Simulation summary

## trigonal BaMgPd2Ag2 (P-3m1)
DFT (PBEsol) results
V/N: 22.1 Å³ per atom

## tetragonal MnPt9Au2 (P4/mmm)
r2SCAN meta-GGA results
density of states within about 0.4 eV of the Fermi energy: 0.808 states/eV per atom
spin polarization ratio near the Fermi energy: 2.59 %
maximum atom-resolved spin moment: 4.123 Bohr magnetons

## tetragonal UOTe (P4/nmm)
r2SCAN meta-GGA results
solar absorptivity of the opaque material: 64 %
light transmittance τ_v of a 10 nm layer: 40 %
width of the hyperbolic region: 0.00 eV
avg. Im ε_inter for λ from 800 to 2500 nm: 8.6

## garnet-type Na3Li3Fe2F12
r2SCAN+U results
one-dimensional rms displacement of Na atoms at 298 K: 0.129 Å
one-dimensional rms displacement of Li atoms at 298 K: 0.118 Å
one-dimensional rms displacement of Fe atoms at 298 K: 0.091 Å
one-dimensional rms displacement of F atoms at 298 K: 0.119 Å

## rhombohedral SiBiSe3 (R-3)
DFT-LDA results
ΔH_f: -0.38 eV per atom

## rhombohedral SrCN2(01-12)/orthorhombic BaAu2P4(001) junction
r2SCAN+rVV10 results
shortest distance across the interface: 1.79 Å

## rhombohedral TlBiS2 (R-3m), under 2 GPa
r2SCAN meta-GGA results
remark: doubtful
ε_s: 76.8

## triclinic C18H14N4O2 (P-1)
HSE06 hybrid DFT results
computed bandgap: 3.35 eV